DFT results

| Compound | Symmetry | Case | Theory | Remark | Formation energy E$_{f}$ [eV] |
|---|---|---|---|---|---|
| SnPt$_{3}$La | P4mm | neutral lanthanum monovacancy ($\mathrm{V_{La}}$), 30-atom supercell, referenced to the pure elements | DFT-r2SCAN | - | 4.71 |
| CsIrS2 | P63/mmc | neutral Cu interstitial, 32-atom cell, from the pure elements | DFT-r2SCAN | doubtful | 3.29 |
| AlCu$_{3}$Nb$_{2}$ | P6$_{3}$/mmc | neutral copper monovacancy ($\mathrm{V_{Cu}}$), 36-atom supercell, referenced to the pure elements | SevenNet-l3i5 (machine-learned potential) | - | 1.16 |
| Ti$_{3}$Nb$_{2}$HfC$_{6}$ | C2/m | neutral carbon monovacancy ($\mathrm{V_{C}}$) (site 2 of 2), 36-atom supercell, referenced to the pure elements | DFT-r2SCAN | - | 0.81 |